Computed values

crystal, space group, system, method, result
Si6GeC5, P31m, +3% shear strain between [1-100] and [0001], MACE-MPA-0 (machine-learned potential), lowest Γ-point phonon frequency excluding acoustic modes (imaginary reported as negative) 163.1 cm⁻¹
VNi2AgS4, P-42m, -, MACE-MPA-0 (machine-learned potential), lowest Γ-point phonon frequency excluding acoustic modes (imaginary reported as negative) 46.43 cm⁻¹
CsRbO2, Imm2, -, MACE-MPA-0 (machine-learned potential), lowest Γ-point phonon frequency excluding acoustic modes (imaginary reported as negative) 75.75 cm⁻¹
HgMg3S4, P-43m, +1% biaxial strain in the (110) plane, PBEsol+D4, lowest Γ-point phonon frequency excluding acoustic modes (imaginary reported as negative) 53.54 cm⁻¹; mean clamped-ion dielectric constant 5.150; orientationally averaged refractive index in the long-wavelength limit 2.269
ScLuGe2O7, C2, -, HSE06, lowest Γ-point phonon frequency excluding acoustic modes (imaginary reported as negative) 88.79 cm⁻¹
Au3AsTe4, I-42m, "+2.25% biaxial strain in the (001) plane, other dimensions held", r2SCAN, lowest Γ-point phonon frequency excluding acoustic modes (imaginary reported as negative) 25.72 cm⁻¹
Zn2Cu3Sb, P-3m1, -, SevenNet-l3i5 (machine-learned potential), lowest Γ-point phonon frequency excluding acoustic modes (imaginary reported as negative) 66.97 cm⁻¹
Zn2GeO4, I-42m, -, AM05+U, lowest Γ-point phonon frequency excluding acoustic modes (imaginary reported as negative) 152.3 cm⁻¹
SnInSb, F-43m, -, PBEsol+D3(BJ), lowest Γ-point phonon frequency excluding acoustic modes (imaginary reported as negative) 76.93 cm⁻¹
Sn3Se4Te2, P3m1, -, r2SCAN+D3(BJ), lowest Γ-point phonon frequency excluding acoustic modes (imaginary reported as negative) 16.97 cm⁻¹
Ga3CuP2Se2, P-4m2, -, MACE-MPA-0 (machine-learned potential), lowest Γ-point phonon frequency excluding acoustic modes (imaginary reported as negative) 55.14 cm⁻¹
Cu5Os, Cmmm, -, PBEsol, lowest Γ-point phonon frequency excluding acoustic modes (imaginary reported as negative) 130.0 cm⁻¹
Hf4SeS, P-6m2, -, PBEsol, lowest Γ-point phonon frequency excluding acoustic modes (imaginary reported as negative) 76.52 cm⁻¹; phonon-limited in-plane resistivity ρab at 300 K 45.07 micro-ohm cm; ρph(300 K) along c 96.21 micro-ohm cm; electron-phonon coupling constant λ 0.308; electron mean free path (EMFP) at 300 K 4.851 nm
HgMgTe2, P3m1, at 4 GPa, r2SCAN, lowest Γ-point phonon frequency excluding acoustic modes (imaginary reported as negative) 16.62 cm⁻¹
CuSiP2, I-42d, -, PBEsol, lowest Γ-point phonon frequency excluding acoustic modes (imaginary reported as negative) 97.37 cm⁻¹
brookite TiO2, -, -, PBEsol, lowest Γ-point phonon frequency excluding acoustic modes (imaginary reported as negative) 121.9 cm⁻¹
MgGa2GeN4, Pm, -, SevenNet-0 (machine-learned potential), lowest Γ-point phonon frequency excluding acoustic modes (imaginary reported as negative) 130.2 cm⁻¹
Ga3AuCa2, Cm, -0.8% uniaxial strain along [001], r2SCAN, lowest Γ-point phonon frequency excluding acoustic modes (imaginary reported as negative) 66.62 cm⁻¹
PdTi8, I4/mmm, -, r2SCAN, lowest Γ-point phonon frequency excluding acoustic modes (imaginary reported as negative) -121.2 cm⁻¹
Ni3S, Cmcm, on the lattice of Pd3S, MACE-MPA-0 (machine-learned potential), lowest Γ-point phonon frequency excluding acoustic modes (imaginary reported as negative) -59.67 cm⁻¹
hexagonal WC, P-6m2, +3% biaxial strain in the (11-20) plane, r2SCAN, lowest Γ-point phonon frequency excluding acoustic modes (imaginary reported as negative) 475.3 cm⁻¹
WTa5, C2/m, -, HSE06, lowest Γ-point phonon frequency excluding acoustic modes (imaginary reported as negative) 102.6 cm⁻¹
RbKAuAs, P21/m, -, PBEsol, lowest Γ-point phonon frequency excluding acoustic modes (imaginary reported as negative) 43.58 cm⁻¹
AlGa2InAs4, Pmm2, "+2.4% biaxial strain in the (100) plane, other dimensions held", r2SCAN, lowest Γ-point phonon frequency excluding acoustic modes (imaginary reported as negative) 58.33 cm⁻¹